When Ba2CuSb3 in Fmmm is calculated with r2SCAN+rVV10, the reflectance (450 nm) is 45 %, the reflectance (550 nm) is 44 %, the reflectance (633 nm) is 46 % and the reflectance (650 nm) is 46 %.